Formula & Symmetry & Method & Remark & Total magnetic moment [μB/formula unit] \\
\hline
CaAs2O6 & P-31m & PBE0 & - & 0.00 \\
Pt4NiRh3Ag & Fmm2 & GGA-PBEsol & another spin order may be lower & 2.52 \\
Ba3AsP2 & P-62m & r2SCAN+rVV10 & - & 0.00 \\
Pt2Ba2O5 & P2_1/m & r2SCAN+U & - & 0.00 \\
In2Mn3Cl8 & R-3m & r2SCAN+rVV10 & - & 0.00 \\
OsTa5B4 & P4/mnc & GGA-PBE & - & 0.00 \\
Ge2Si3Se5 & Immm & r2SCAN+rVV10 & - & 0.00 \\
NbCoLiO4 & P4_322 & GGA-PBEsol & another spin order may be lower & 3.00 \\
PuNi3-type Ni3Y & - & WC & - & 0.24 \\
Li2CdGeO4 & Pmn21 & HSE & - & 0.00 \\
InCd2AgS4 & Pmn2_1 & r2SCAN+rVV10 & - & 0.00 \\
NiCoCaAs2 & I-4m2 & GGA-PBE & - & 0.98 \\
Li5Ni2O2F5 & I4/mmm & r2SCAN+U & - & 0.00 \\
Th2Si3 & Imm2 & r²SCAN & - & 0.00 \\
C4H8Cl2CuN2O4 & C2/c & r2SCAN+rVV10 & - & 0.00 \\
GaSiSe & R-3m & vdW-DF-cx & - & 0.00 \\
Sn4Si & C2/c & r²SCAN & - & 0.00 \\
Cu3PbLi4F12 & Im-3 & r2SCAN+U & - & 3.0 \\
AgSeO3 & C2/m & r2SCAN+rVV10 & - & 0.00 \\
Si3O5Br2 & I-4 & r²SCAN & - & 0.00 \\
Hf2Y2N3 & C2/m & r²SCAN & - & 0.00 \\
In2SrGeN4 & I-42m & r2SCAN+rVV10 & - & 0.00 \\
MnCrSb2O8 & Cmmm & HSE12s & not the ground state & 7.00 \\
Tl2BeSiO4 & R3 & r²SCAN & - & 0.00 \\